Ag2PtCl6 in R-3 by r²SCAN+rVV10 → volume of the unit cell (hexagonal axes) 597.5 Å³, number of atoms in the cell 27, volume per atom 22.13 Å³
Ba₆PN₂F₃ in C2/m by r²SCAN+rVV10 → volume of the unit cell 587.5 Å³, number of atoms in the cell 24
FrRbS in Pnma by rev-vdW-DF2 → volume of the unit cell 452.9 Å³, number of formula units Z 4
zincblende SnGe by PET-MAD-S 1.6 (machine-learned potential) → volume of the unit cell 232.6 Å³, number of formula units Z 4, volume per atom 29.08 Å³
Cd₃Sc₃Bi₃SeS₂ in Cm by r2SCAN meta-GGA → volume of the unit cell 766.1 Å³, number of formula units Z 2
Cd₂In₂O₅ in P6₃/mmc by MACE-MPA-0 (machine-learned potential) → volume of the unit cell 276.1 Å³, number of formula units Z 2, volume per atom 15.34 Å³
Ca₂Zn₂In in Immm by DFT (PBEsol) → volume of the unit cell 235.0 Å³, number of formula units Z 2, volume per atom 23.50 Å³
MgFe2SiP in I4mm by SevenNet-l3i5 (machine-learned potential) → volume of the unit cell 135.9 Å³, number of atoms in the cell 10
CaNdNiTaO₆ in P1̄ by r²SCAN+U → volume of the unit cell 241.8 Å³, number of atoms in the cell 20
Be2SnSiPAs3 in P1 by r2SCAN meta-GGA → volume of the unit cell 159.7 Å³, number of atoms in the cell 8
CsRbV₂N₄ in F4̄3m by DFT-LDA → volume of the unit cell (32 atoms) 541.8 Å³, volume per atom 16.93 Å³
cubic Lu₂O₃ by vdW-DF2 → volume of the unit cell 1198 Å³, number of atoms in the cell 80
ScBi2AlO6 in R3 by DFT-LDA → volume of the unit cell (hexagonal axes) 356.9 Å³, number of formula units Z 3, volume per atom 11.90 Å³
NbV2C in Cmcm by r2SCAN meta-GGA → volume of the unit cell (Z = 4) 189.4 Å³, volume per atom 11.84 Å³
Zn₂AsBr in P3m1 by MACE-MPA-0 (machine-learned potential) → volume of the unit cell (4 atoms) 112.4 Å³
C₂₈H₂₆O₂N₈S₁₆ in P1̄ by HSE06+D3 → volume of the unit cell (80 atoms) 1020 Å³